{"formula": "cubic MgO2", "xc": "LAK", "unit cell volume (Z = 4) [Å³]": 113.4}
{"formula": "MoVSiC3", "sg": "P3m1", "xc": "SCAN", "unit cell volume (Z = 1) [Å³]": 68.57}
{"formula": "Al4Au3Ba", "sg": "P4/mmm", "xc": "r2SCAN", "unit cell volume (8 atoms) [Å³]": 168.8}
{"formula": "NaSc2AsO6", "sg": "R3", "xc": "r2SCAN", "unit cell volume (hexagonal axes, 30 atoms) [Å³]": 339.9}
{"formula": "β′-ZnCu", "xc": "PET-OMat-S (machine-learned potential)", "unit cell volume [Å³]": 25.92, "number of atoms in the cell": 2}
{"formula": "Zr3S4Se2", "sg": "P31m", "xc": "MACE-MPA-0+D3(BJ) (machine-learned potential)", "unit cell volume [Å³]": 206.4, "number of formula units Z": 1}
{"formula": "FeNiNaAs2", "sg": "I-4m2", "xc": "PET-OMat-S (machine-learned potential)", "unit cell volume [Å³]": 175.0, "number of atoms in the cell": 10}
{"formula": "CdPd2Y3", "sg": "P4/mmm", "xc": "SG4", "unit cell volume [Å³]": 133.4, "number of atoms in the cell": 6}
{"formula": "GdAlF6", "sg": "Fm-3m", "xc": "r2SCAN", "unit cell volume [Å³]": 520.9, "number of formula units Z": 4, "volume per atom [Å³]": 16.28}
{"formula": "OsMgO4", "sg": "Pnc2", "xc": "PBEsol", "unit cell volume [Å³]": 127.4, "number of formula units Z": 2}
{"formula": "GaAlNi12Ta2", "sg": "I4/mmm", "xc": "PBEsol", "unit cell volume [Å³]": 364.8, "number of formula units Z": 2}
{"formula": "Cd5SSeTe3", "sg": "Cm", "xc": "vdW-DF-cx", "unit cell volume (20 atoms) [Å³]": 617.2}
{"formula": "Al5NbTi6", "sg": "Cmmm", "xc": "r2SCAN", "unit cell volume [Å³]": 391.0, "number of formula units Z": 2}
{"formula": "TaNb2Ge6", "sg": "C222", "xc": "MACE-MPA-0 (machine-learned potential)", "unit cell volume [Å³]": 292.9, "number of formula units Z": 2}
{"formula": "AgBa2LiP2", "sg": "P-6m2", "xc": "AM05", "unit cell volume [Å³]": 150.1, "number of formula units Z": 1}
{"formula": "MgSiSb2", "sg": "R-3m", "xc": "PBE", "unit cell volume (hexagonal axes) [Å³]": 300.8, "number of formula units Z": 3}
{"formula": "LiSbO2", "sg": "P3m1", "xc": "r2SCAN+D3(BJ)", "remark": "doubtful: it relaxed to a cell whose proportions differ from the given one's by over 8%", "unit cell volume (4 atoms) [Å³]": 62.99}
{"formula": "Al2MoZr3N2", "sg": "P3m1", "xc": "r2SCAN+D3(BJ)-ATM", "unit cell volume (8 atoms) [Å³]": 123.1}
{"formula": "MgSr5Se5S", "sg": "Cm", "xc": "r2SCAN", "unit cell volume (24 atoms) [Å³]": 688.0}
{"formula": "wurtzite-derived BeSiN2", "xc": "r2SCANh", "unit cell volume (16 atoms) [Å³]": 132.5}
{"formula": "BAsO3Se", "sg": "P-1", "xc": "r2SCAN+rVV10", "unit cell volume [Å³]": 1070, "number of formula units Z": 12}
{"formula": "In2O", "sg": "Pn-3m", "xc": "r2SCAN", "unit cell volume (Z = 2) [Å³]": 127.6, "volume per atom [Å³]": 21.27}
{"formula": "Sn5Si", "sg": "Cmc2_1", "xc": "r2SCAN", "unit cell volume [Å³]": 842.5, "number of atoms in the cell": 24}
{"formula": "In3RhIr2Ti2Zr", "sg": "Amm2", "xc": "PBEsol", "unit cell volume (Z = 2) [Å³]": 308.8, "volume per atom [Å³]": 17.16}
{"formula": "CoFeS2", "sg": "P-4m2", "xc": "HSE06+D3(BJ)", "unit cell volume (4 atoms) [Å³]": 57.58}
{"formula": "Ta2O5", "sg": "I4/mmm", "xc": "PBEsol", "unit cell volume (14 atoms) [Å³]": 263.2, "volume per atom [Å³]": 18.80}
{"formula": "Zn3SeTe2", "sg": "P-3m1", "xc": "AM05", "unit cell volume [Å³]": 126.0, "number of formula units Z": 1}
{"formula": "Rh7Ir", "sg": "Fm-3m", "xc": "optB86b-vdW", "unit cell volume [Å³]": 442.1, "number of formula units Z": 4}
{"formula": "Sb17S27", "sg": "P1", "xc": "r2SCAN+rVV10", "unit cell volume [Å³]": 1089, "number of formula units Z": 1}
{"formula": "Ga5PBi3Sb", "sg": "Imm2", "xc": "PET-OMat-S (machine-learned potential)", "unit cell volume (20 atoms) [Å³]": 602.4, "volume per atom [Å³]": 30.12}
{"formula": "SnSiO4", "sg": "Cmmm", "xc": "PBEsol", "unit cell volume (12 atoms) [Å³]": 119.4}
{"formula": "AlGa4In3Sb8", "sg": "Pm", "xc": "r2SCAN+rVV10", "unit cell volume (16 atoms) [Å³]": 492.2, "volume per atom [Å³]": 30.76}